Computed values

AlAuTe2 (Ibam), F replacing Te, in the growth that favours it most by r2SCAN+rVV10 with HSE06 band edges -> formation energy in the +1 charge state with the Fermi level at the valence band maximum 1.56 eV, formation energy in the -1 charge state with the Fermi level at the valence band maximum 3.16 eV
GaZr2C MAX phase by DFT (r2SCAN) -> orbital-resolved DOS at E_F for Zr 4d (eV⁻¹ per Zr atom) 0.46, orbital-resolved DOS at E_F for Ga 4s (eV⁻¹ per Ga atom) 0.022, orbital-resolved DOS at E_F for Ga 4p (eV⁻¹ per Ga atom) 0.16, orbital-resolved DOS at E_F for C 2p (eV⁻¹ per C atom) 0.039
Au3PdCa4 (Pmm2) by DFT (r2SCAN) -> N(E_F) 0.41 per eV per atom
ZnTl2SiTe4 (I-42m) by DFT (PBEsol) -> lowest Γ-point phonon frequency excluding acoustic modes (imaginary reported as negative) 24.86 cm-1
W2Ti4C3S3 (C2/c) by DFT (r2SCAN) -> average Bader volume of Ti 8.6 Å3, average Bader volume of W 12.7 Å3, average Bader volume of C 11.8 Å3, average Bader volume of S 18.6 Å3
PtCo3Ni3Mn (P4mm) by PET-OMat-S (machine-learned potential) -> lowest Γ-point phonon frequency excluding acoustic modes (imaginary reported as negative) 111.8 cm-1
amorphous germanium-silicon-selenium (8 at.% Ge, 29 at.% Si and 63 at.% Se) by r2SCAN+rVV10 (remark: a learned potential made the glass) -> mass density (ρ) 3.383 g/cm3, Young's modulus E 12.732 GPa, mean coordination number 2.717, average nearest-neighbor bond length 2.331 Å, energy of formation from the elements -0.348 eV per atom
Mn2SrSb2 (P-3m1), neutral Mn monovacancy, Mn-rich by r2SCAN+rVV10 -> unrelaxed formation energy E_f 1.48 eV, change in total magnetization 5 Bohr magnetons
Li2SrGeTe4 (I-42m) by r2SCAN+rVV10 -> distance to the convex hull 6 meV per atom, cohesive energy per atom 3.37 eV per atom, calculated density 4.72 g/cm3, formation energy with SOC -0.962 eV per atom
Ba2HfSnO6 (Fm-3m) by DFT (r2SCAN) -> maximum polar LO phonon wavenumber 698 cm-1
Rh2AuZn9 (P4/mmm) by DFT (r2SCAN) -> unscreened plasma frequency 5.86 eV, rms Fermi velocity ⟨v_F²⟩^(1/2) 8.27 ×10⁵ m/s, ρλ 12.4 ×10⁻¹⁶ Ω m², lowest plasma frequency ω_p 4.41 eV, plasma frequency along the direction where it is highest 6.46 eV, figure of merit ρλ along the optimal transport axis 10.3 ×10⁻¹⁶ Ω m²
LiNdP4O12 (neodymium lithium tetraphosphate) (C2/c) by DFT (r2SCAN) -> rms atomic displacement of lithium per Cartesian direction at 298 K 0.113 Å, rms atomic displacement of neodymium per Cartesian direction at 298 K 0.075 Å, rms atomic displacement of phosphorus per Cartesian direction at 298 K 0.077 Å, rms atomic displacement of oxygen per Cartesian direction at 298 K 0.102 Å
Tl4ThTe4 (C2/m) by r2SCAN+rVV10 -> Te 5s orbital occupancy per atom 1.7, centroid of the occupied Te 5s PDOS (E_VBM = 0) -10.39 eV, Te 5p orbital occupancy per atom 4.4, centroid of the occupied Te 5p PDOS (E_VBM = 0) -1.76 eV
Mn5As4 (I4/m) by DFT (r2SCAN) (remark: metallic, and in good metals electrons carry most of the heat) -> K/μ 1.55, longitudinal wave speed c_L 3.68 km/s, transverse elastic wave velocity v_t 2.17 km/s, average elastic wave velocity v_m 2.40 km/s, Debye temperature θ_D 273 K, minimum phonon thermal conductivity 0.65 W/(m·K)
Pt4BaSi12 (Im-3) by DFT (r2SCAN) -> unscreened Drude ħω_p 3.93 eV, lowest bulk plasmon energy 16.07 eV, negative of the ratio of the real to the imaginary part of the permittivity at 633 nm 0.21, absorptance averaged over the solar spectrum in the opaque limit 38 %, VLT (10 nm film) 36 %, mean imaginary part of the interband dielectric function from 800 to 2500 nm 50
ordered CdTe0.5Se0.5 (P-4m2), mobile holes (h⁺) by r2SCAN + SOC (remark: The undoped crystal's own electrons and holes change the coefficient by 10 μV/K or more up to 10¹⁸ per cm³ at 900 K, and the second set's often at heavier doping and lower temperature too. Those values hang on the gap, and on giving electrons and holes the same relaxation time. r2SCAN usually makes a gap too narrow. HSE06 gives these bands a gap of 1.11 eV) -> Seebeck coefficient S at T = 900 K and doping concentration 1e+18 cm⁻³ 468 uV/K, Seebeck coefficient S at T = 900 K and doping concentration 1e+19 cm⁻³ 445 uV/K, Seebeck coefficient S at T = 900 K and doping concentration 1e+20 cm⁻³ 259 uV/K, Seebeck coefficient S at T = 900 K and doping concentration 1e+21 cm⁻³ 115 uV/K
Pd3La2GeSi4 (P-4m2) by DFT (r2SCAN) -> magnitude of e²qQ/h at the Ge site 54.8 MHz, highest NQR transition frequency for Ge 9.14 MHz
Ru5IrGa6 (Immm) by DFT (r2SCAN) -> rigidity modulus 102 GPa, elastic modulus 267 GPa, negative ratio of transverse to axial strain 0.31, calculated density 11.4 g/cm3, bulk modulus 230 GPa, universal anisotropy 0.15
In3RbBr4 (Cmmm) by r2SCAN+rVV10 -> n-type DOS effective mass 0.58 m_0, effective density of states for electrons at T = 300 K 1.1e+19 cm^-3, energy of the next conduction band above the lowest one 0.27 eV, hole effective mass 0.32 m_0, hole DOS mass m_dh 0.46 m_0, effective density of states for holes at T = 300 K 7.9e+18 cm^-3
C2/m ZnV2O6(10-1) on I4/mcm TlInTe2(100) by r2SCAN+rVV10 -> interfacial work of separation 0.35 J m-2, shortest interfacial contact distance 2.63 Å, interfacial dipole 0.21 eV
La6In2C (Fm-3m) by DFT (r2SCAN) -> single-crystal elastic constant C11 73.1 GPa, single-crystal elastic constant C12 24.3 GPa, single-crystal elastic constant C44 27.9 GPa
C16H36Ag2N4O5 (C2) by r2SCAN+rVV10 -> K/μ 3.73, longitudinal wave speed c_L 3.20 km/s, transverse elastic wave velocity v_t 1.42 km/s, average elastic wave velocity v_m 1.61 km/s, Debye temperature θ_D 234 K, minimum phonon thermal conductivity 0.81 W/(m·K)
ZrLuGe4 (Amm2) by DFT (r2SCAN) -> EFG tensor eigenvalue V_zz for Lu -4.35 ×10²¹ V/m², EFG asymmetry parameter η at the Lu site 0.75, magnitude of e²qQ/h at the Lu site 367 MHz, highest NQR transition frequency for Lu 73.9 MHz, EFG tensor eigenvalue V_zz for Zr -1.58 ×10²¹ V/m², EFG asymmetry parameter η at the Zr site 0.76
Sr2SBr2 (R-3m) by r2SCAN+rVV10 -> rigidity modulus 12 GPa, elastic modulus 30 GPa
CuDy3SiS7 (P63) by an optimally tuned hybrid (PBE-based) (remark: 4f levels left out) -> min. direct gap minus E_g (optimally tuned hybrid DFT) 0.24 eV, optimally tuned short-range exact-exchange fraction 29.5 %, spread of the Wannier function used for tuning 2.61 Å²
SbNS2Cl6 (Immm) by r2SCAN+rVV10 shifted to the HSE06 gap -> theoretical absorption edge offset above E_g 0.49 eV, photon energy at which the direct absorption coefficient reaches 10 μm⁻¹ 3.25 eV, optical absorption coefficient for vertical transitions at a wavelength of 589 nm 0.00 per μm, photovoltaic efficiency limit of a 0.5 μm film from direct optical transitions 3.5 %
MoSi7Se8S7F (P1) by hybrid DFT (HSE06) -> theoretical bandgap energy 2.44 eV
Pd4SbAs (Cmc21) by DFT (r2SCAN) -> orbital-resolved DOS at E_F for Pd 4d (eV⁻¹ per Pd atom) 0.18, orbital-resolved DOS at E_F for Sb 5s (eV⁻¹ per Sb atom) 0.057, orbital-resolved DOS at E_F for Sb 5p (eV⁻¹ per Sb atom) 0.29, orbital-resolved DOS at E_F for As 4s (eV⁻¹ per As atom) 0.048, orbital-resolved DOS at E_F for As 4p (eV⁻¹ per As atom) 0.36
Ag4Te (I4/m) by DFT (r2SCAN) -> EFG tensor eigenvalue V_zz for Ag 2.58 ×10²¹ V/m², EFG asymmetry parameter η at the Ag site 0.49, EFG tensor eigenvalue V_zz for Te -21.4 ×10²¹ V/m², EFG asymmetry parameter η at the Te site 0.00
GaBiSO6 (P312) by RS-DDH -> theoretical direct gap E_g,dir 4.156 eV
Mo3Nb2Al (Cmmm) by DFT (PBEsol) -> bulk modulus K 213 GPa
SnCuHf (P63mc) by DFT (r2SCAN) -> Hf 5d orbital occupancy per atom 3.3, normalized first moment of the occupied Hf 5d projected density of states about E_F -2.74 eV, Cu 3d orbital occupancy per atom 9.7, normalized first moment of the occupied Cu 3d projected density of states about E_F -4.02 eV, Sn 5s orbital occupancy per atom 1.3, normalized first moment of the occupied Sn 5s projected density of states about E_F -8.86 eV